Computed values

PBEsol+DMFT run on Ba2CoGa (R3m), +1% uniaxial strain along [11-20] finished: electronic specific heat coefficient = 11.848 mJ/(mol K²)
r2SCAN+rVV10 run on AuBi2 (Fm-3m) finished: E above hull = 34 meV per atom, energy of cohesion = 2.94 eV per atom, N(EF) = 0.27 per eV per atom, bare Sommerfeld coefficient = 1.92 mJ/(mol K²), ρ = 11.97 g cm⁻³, formation enthalpy with spin-orbit coupling = 0.083 eV per atom
r2SCAN run on NiRh4CuAl2 (P4/mmm) finished: E above hull = 33 meV per atom, energy of cohesion = 5.27 eV per atom, N(EF) = 0.46 per eV per atom, bare Sommerfeld coefficient = 8.72 mJ/(mol K²), ρ = 9.45 g cm⁻³
PBEsol+DMFT run on Ta2Ru (P-3m1) finished: electronic specific heat coefficient = 2.928 mJ/(mol K²)
r2SCAN run on CaRhIn (Pnma) finished: Cv(50 K) = 29.4 J/(mol K), Cv(100 K) = 55.8 J/(mol K), Cv(200 K) = 69.3 J/(mol K), Cv(298 K) = 72.3 J/(mol K), Cv(600 K) = 74.1 J/(mol K), Cv(1000 K) = 74.7 J/(mol K)
PBEsol+DMFT run on CaCoS2 (Pmmn) finished: electronic specific heat coefficient = 7.500 mJ/(mol K²)
PBEsol+DMFT run on YFeIrSi2 (I-4m2) finished: electronic specific heat coefficient = 6.145 mJ/(mol K²)
r2SCAN run on Ba3GdRe2O9 (P63/mmc) finished: entropy of lattice vibrations at 50 K = 45 J/(mol K), entropy of lattice vibrations at 100 K = 136 J/(mol K), entropy of lattice vibrations at 200 K = 291 J/(mol K), entropy of lattice vibrations at 298 K = 410 J/(mol K), entropy of lattice vibrations at 600 K = 646 J/(mol K), entropy of lattice vibrations at 1000 K = 831 J/(mol K)
PBEsol+DMFT run on Mn2Fe3Al4 (P-3m1), at 4 GPa finished: electronic specific heat coefficient = 88.812 mJ/(mol K²)
r2SCAN run on SrYSi3 (Cmcm) finished: E above hull = 109 meV per atom, energy of cohesion = 4.49 eV per atom, N(EF) = 0.51 per eV per atom, bare Sommerfeld coefficient = 6.05 mJ/(mol K²), ρ = 3.88 g cm⁻³
r2SCAN run on Cr3Pd12Ga (P4/mmm) finished: E above hull = 13 meV per atom, energy of cohesion = 4.14 eV per atom, N(EF) = 1.18 per eV per atom, bare Sommerfeld coefficient = 44.6 mJ/(mol K²), ρ = 10.6 g cm⁻³
r2SCAN+rVV10, harmonic, at constant volume run on Ag2CdSiSe4 (I-42m) finished: r2SCAN harmonic phonon heat capacity at 298 K = 187.2 J/(mol K)
r2SCAN+U run on CoInF5 (C2/c) finished: Cv(50 K) = 34.3 J/(mol K), Cv(100 K) = 79.8 J/(mol K), Cv(200 K) = 128.8 J/(mol K), Cv(298 K) = 149.1 J/(mol K), Cv(600 K) = 167.3 J/(mol K), Cv(1000 K) = 172.2 J/(mol K)
r2SCAN run on Zr4CuZn (P4/mcc) finished: E above hull = 21 meV per atom, energy of cohesion = 4.84 eV per atom, N(EF) = 1.19 per eV per atom, bare Sommerfeld coefficient = 16.86 mJ/(mol K²), ρ = 7.01 g cm⁻³
r2SCAN run on Nb4Ru4Ir (I4/mmm) finished: E above hull = 78 meV per atom, energy of cohesion = 6.74 eV per atom, N(EF) = 0.61 per eV per atom, bare Sommerfeld coefficient = 12.87 mJ/(mol K²), ρ = 11.43 g cm⁻³, formation enthalpy with spin-orbit coupling = -0.296 eV per atom
PBEsol+DMFT run on MgCdRh8Zn4Ge2 (I4/mmm) finished: electronic specific heat coefficient = 15.34 mJ/(mol K²)